First-principles data

Q: What does PET-OMat-S+D3(BJ) (machine-learned potential) give for BaSrBiInS5 [Cmc2_1, orthorhombic]?
A: The mean atomic volume is 25.8 Å^3/atom.

Task: estimate the MACE-MPA-0 (machine-learned potential) result for LaScP2 [R-3m, rhombohedral].
Answer: mean atomic volume 22.8 Å^3/atom

Task: estimate the r2SCAN+rVV10 result for C20H30MnN16O4S2 [P-1, triclinic].
Answer: mean atomic volume 10.0 Å^3/atom

Q: What does DFT-PBEsol give for Ge3Si4C3 [Cm, monoclinic] (+0.5% isotropic strain within the (100) plane)?
A: The mean atomic volume is 14.2 Å^3/atom.